Within DFT-r2SCAN, zircon gadolinium vanadate is found to have a percent change of axes for 1 percent of volume (a) of 0.40 and a percent change of axes for 1 percent of volume (c) of 0.20.